Calculations on Mg13Ti3O14 in Pm-3m, #221 with r2SCAN yield a density ρ of 3.77 g/cc, an energy relative to competing phases of 113 meV/atom and an atomisation energy per atom of 5.20 eV per atom. With a learned potential, we obtain for amorphous Si64Al36 oxide a density ρ of 2.369 g/cc, a total atom concentration of 70.811 atoms/nm³ and a ⟨CN_cation⟩ of 4.064. Calculations on SnAsSe in Pnna with r²SCAN+rVV10 yield a density ρ of 5.163 g/cc, an avg. NN distance r_NN of 2.518 Å, a lattice parameter along the a axis of 5.445 Å, a b-axis length of 10.86 Å, a unit cell dimension c of 11.86 Å and a Sn-site bond length averaged over the 4 nearest neighbours of 2.604 Å. Calculations on K4(S2)(CO3) in P-6m2 with r2SCAN yield a density ρ of 2.07 g/cc, an energy relative to competing phases of 28 meV/atom and an atomisation energy per atom of 4.11 eV per atom. Calculations on Na11Ca2Sc2As3 in P-3m1, #164 with r2SCAN yield a density ρ of 1.72 g/cc, an energy relative to competing phases of 55 meV/atom, an atomisation energy per atom of 2.31 eV per atom and a D(E_F) of 0.39 per eV per atom. Calculations on amorphous As23Ge21Te56 with r²SCAN+rVV10 (remark: a learned potential made the glass) yield a density ρ of 5.319 g/cc, a Young's modulus E of 22.114 GPa, an average atomic coordination of 2.677, an average nearest-neighbor bond length of 2.633 Å and a formation energy E_f of 0.080 eV per atom. With r²SCAN+rVV10, we obtain for RhIr2S4 in C2/m, #12 a density ρ of 9.17 g/cc, an energy relative to competing phases of 26 meV/atom, an atomisation energy per atom of 5.28 eV per atom and a D(E_F) of 0.19 per eV per atom. With r²SCAN+rVV10, we obtain for amorphous Hf0.67La0.18Y0.15OxNy (N/(N+O) = 0.24) (remark: a learned potential made the glass) a density ρ of 8.247 g/cc, a Young's modulus E of 132.327 GPa, a ⟨CN_cation⟩ of 6.084, an average nearest-neighbor bond length of 2.223 Å and a formation energy E_f of -3.237 eV per atom. With a learned potential, we obtain for amorphous Ge19Sb13Si9Se59 a density ρ of 4.343 g/cc, a total atom concentration of 33.213 atoms/nm³ and an average coordination number Z of 2.754. With PBEsol, we obtain for Pb2SiC in P3m1, #156 a density ρ of 9.092 g/cc, an avg. NN distance r_NN of 2.403 Å, a lattice parameter along the a axis of 3.322 Å, a unit cell dimension c of 17.36 Å and a mean first-shell distance ⟨R⟩ for the Pb site of 2.924 Å. With r2SCAN, we obtain for L12 TaCo3 in Pm-3m, #221 a density ρ of 12.54 g/cc and a D(E_F) of 0.67 per eV per atom. Experiment gives it a density of 12.25 g/cm³ (α, Cu3Au type, X-ray density, metastable phase, X-ray diffraction). Calculations on SrNbVO6 in Pnc2 with r2SCAN yield a density ρ of 4.25 g/cc, an energy relative to competing phases of 7 meV/atom and an atomisation energy per atom of 6.30 eV per atom. With r2SCAN, we obtain for Sc2NbCo5B2 in P4/mbm, #127 a density ρ of 7.07 g/cc. Calculations on Ba10GdY4Cu15O35 in Pmmm with r2SCAN yield a density ρ of 6.55 g/cc, an energy relative to competing phases of 9 meV/atom, an atomisation energy per atom of 5.11 eV per atom and a D(E_F) of 0.20 per eV per atom. Calculations on amorphous Ga7Te78Se15 with r²SCAN+rVV10 (remark: a learned potential made the glass) yield a density ρ of 5.48 g/cc. With r²SCAN+rVV10, we obtain for Cu2CdSiSe3S in Cm, #8 a density ρ of 5.25 g/cc, an energy relative to competing phases of 8 meV/atom and an atomisation energy per atom of 3.69 eV per atom. With r²SCAN+rVV10, we obtain for NaZn3GaSe5 in P213 a density ρ of 5.03 g/cc, an energy relative to competing phases of 42 meV/atom and an atomisation energy per atom of 3.13 eV per atom. Calculations on amorphous Hf47La32Zr21 oxide with r²SCAN+rVV10 (remark: a learned potential made the glass) yield a density ρ of 7.499 g/cc, a Young's modulus E of 119.159 GPa, a ⟨CN_cation⟩ of 6.583, an average nearest-neighbor bond length of 2.250 Å and a formation energy E_f of -3.745 eV per atom. Calculations on Mn2Pt2Al in I4/mmm with r2SCAN yield a density ρ of 11.90 g/cc, an energy relative to competing phases of 91 meV/atom, an atomisation energy per atom of 4.99 eV per atom and a D(E_F) of 0.37 per eV per atom. Calculations on CrTe5 in P2/m, #10 with r²SCAN+rVV10 yield a density ρ of 6.54 g/cc. With r2SCAN, we obtain for YCu3 in Pmmn, #59 (NM calculation) a density ρ of 7.03 g/cc, an atomisation energy per atom of 4.12 eV per atom and a D(E_F) of 0.61 per eV per atom. Calculations on As2Se3 in C2/m, #12 with r²SCAN+rVV10 yield a density ρ of 5.31 g/cc, an energy relative to competing phases of 14 meV/atom and an atomisation energy per atom of 2.97 eV per atom. Measurements on As2Se3 (amorphous) find a density of 4.65 g/cm³. Measurements on As2Se3 (phase not stated) find a cohesive energy of 2.93 eV per atom (heats of formation). With r2SCAN, we obtain for MgTa in Cmme, #67 a density ρ of 8.74 g/cc, an energy relative to competing phases of 77 meV/atom, an atomisation energy per atom of 4.76 eV per atom and a D(E_F) of 0.77 per eV per atom. With r2SCAN, we obtain for In6ReO12 in R-3, #148 a density ρ of 7.57 g/cc, an energy relative to competing phases of 42 meV/atom and an atomisation energy per atom of 4.71 eV per atom. Calculations on LaCoGe in P4/nmm, #129 with r2SCAN yield a density ρ of 7.07 g/cc, an energy relative to competing phases of 37 meV/atom, an atomisation energy per atom of 4.78 eV per atom and a D(E_F) of 0.43 per eV per atom. With r2SCAN, we obtain for PrRhGe in Pnma a density ρ of 8.62 g/cc, an energy relative to competing phases of 28 meV/atom and a D(E_F) of 0.68 per eV per atom. With r2SCAN, we obtain for MgIn3Sc4Ni2 in Amm2 a density ρ of 5.541 g/cc, an avg. NN distance r_NN of 2.855 Å, a lattice parameter along the a axis of 4.468 Å, a b-axis length of 4.478 Å, a unit cell dimension c of 19.95 Å and a Mg–neighbour distance averaged over the 12 closest atoms of 3.200 Å. Calculations on Ba3MoN3 in P6_3/m, #176 with HSE06 yield a density ρ of 5.31 g/cc and an energy relative to competing phases of 20 meV/atom. Calculations on Sc3ZrRh4SbTe3 in P-43m, #215 with r2SCAN yield a density ρ of 7.64 g/cc, an energy relative to competing phases of 17 meV/atom and an atomisation energy per atom of 5.24 eV per atom. With r2SCAN, we obtain for BaSrZn in F-43m a density ρ of 3.769 g/cc, an avg. NN distance r_NN of 3.463 Å, a lattice parameter along the a axis of 7.998 Å and a Zn-site bond length averaged over the 8 nearest neighbours of 3.463 Å. With r2SCAN, we obtain for LaYRu2Co2B4 in C222 a density ρ of 7.053 g/cc, an avg. NN distance r_NN of 2.255 Å, a lattice parameter along the a axis of 5.331 Å, a b-axis length of 9.784 Å, a unit cell dimension c of 5.335 Å and a La–neighbour distance averaged over the 18 closest atoms of 3.126 Å. Calculations on Ni22Ta78 glass with r2SCAN (remark: a learned potential made the glass; some cells are partly ordered) yield a density ρ of 15.3 g/cc.